r²SCAN+U predicts that the magnesium nickel oxide Mg3NiO4 (#123) (temperature: 300, grain: 20) has a share of the heat-carrying phonons' scattering that is by four-phonon collisions at 300 K by the Boltzmann equation in r2SCAN+U of 5.6 % and a free path beyond which half of the heat is carried at 300 K by the Boltzmann equation in r2SCAN+U of 104.3 nm.